Computed values

According to r²SCAN with HSE06 band edges, Li on Zn's site in CuZnGaSe3 (Cm) (in the growth that favours it most) has a defect formation energy at mid-gap of -0.03 eV.

At the r²SCAN with HSE06 band edges level, a Ca interstitial in sodalite-type tetracalcium trialuminate (under the most favorable growth conditions for the defect) (remark: further charges may be stable) shows a defect formation energy at mid-gap of -1.03 eV.